First-principles data

| Formula | Space group | Functional | Field gradient Vzz (Ta) [×10²¹ V/m²] | Field gradient's asymmetry (Ta) | Quadrupole coupling size (Ta) [MHz] | Highest NQR line (Ta) [MHz] |
|---|---|---|---|---|---|---|
| Hf4TaFe5 | P4/mmm, no. 123 | DFT-r2SCAN | -4.55 | 0.29 | 349 | 74.1 |